First-principles data

## Er5Ga3/AlN(000-1) Schottky junction
r2SCAN with HSE06 band edges results
remark: this method failed its lab check; 4f levels left out
electron barrier height: 1.97 eV
hole barrier height: 3.64 eV